| Compound | Symmetry | Method | Cell volume V [Å³] | Number of atoms in the cell |
|---|---|---|---|---|
| Hg₂PbSSe₂ | P3m1 | PET-MAD-S 1.6 (machine-learned potential) | 378.7 | 12 |